r2SCAN+U gives LiFeF5 (No. 15) a c-axis hole effective mass of 1.7 m₀ and a hole mass along the b-axis of 12 m₀.